Simulation summary

[r2SCAN+SOC] Hf2Si2PBr in #99: calculated band gap = 0.00 eV
[r2SCAN+rVV10] HfZrO2S2 in R-3m: calculated band gap = 1.54 eV